formula & symmetry & theory & result \\
\hline
MoSBr & F-43m, cubic & r2SCAN+rVV10 & conventional cell volume 986.4 Å³; number of formula units Z 16 \\
AgTe & F-43m, cubic & r²SCAN & unit cell volume 247.6 Å³; number of formula units Z 4 \\
YSnTe & P4/nmm, tetragonal & r2SCAN+rVV10 & cell volume (Z = 2) 167.2 Å³ \\
HfO2 & I4/m & GGA-PBEsol & unit cell volume 333.1 Å³; number of atoms in the cell 24; volume per atom 13.88 Å³ \\
MoO3 & P212121 & r²SCAN & unit-cell volume (16 atoms) 218.9 Å³ \\
delafossite CuAlO2 & R-3m & SevenNet-l3i5 (machine-learned potential) & unit cell volume (hexagonal axes) 122.7 Å³; number of atoms in the cell 12; volume per atom 10.22 Å³ \\
Mg2Al2Si6C7O3 & P-3m1, trigonal & r2SCAN+rVV10 & unit cell volume (20 atoms) 205.6 Å³ \\
CrTaAs2 & P-3m1 & HSE & volume of the conventional unit cell 69.75 Å³; number of atoms in the cell 4; volume per atom 17.44 Å³ \\
GaTe (gallium telluride) & F-43m, cubic & DFT-LDA & volume of the conventional unit cell (8 atoms) 263.3 Å³ \\
CuAu3Sb8 & C2/m, monoclinic & r2SCAN+SOC & volume of the unit cell (24 atoms) 613.1 Å³ \\
W2MoS4Se2 & P3m1, trigonal & PET-OMat-S+D3(BJ) (machine-learned potential) & unit cell volume 164.8 Å³; number of atoms in the cell 9; volume per atom 18.31 Å³ \\
Li16Tl15Zn16PdS32 & P1, triclinic & r2SCANh & unit cell volume (80 atoms) 1667 Å³; volume per atom 20.84 Å³ \\